Q: What does PBEsol give for the barium bismuth niobium oxide Ba2BiNbO6 (P4/mmm, tetragonal)?
A: The unit cell volume (Z = 1) is 155.7 Å³.

Q: What does optB88-vdW give for ScAlN2 (R-3m)?
A: The unit cell volume (hexagonal axes) is 238.4 Å³ and the number of formula units Z is 6.

Q: What does PBEsol give for In2GaPAs2 (Cm, monoclinic)?
A: The unit cell volume is 303.7 Å³, the number of atoms in the cell is 12 and the volume per atom is 25.31 Å³.

Q: What does r2SCAN give for the titanium boride Ti3B4 (Immm, orthorhombic)?
A: The unit cell volume (Z = 2) is 136.1 Å³.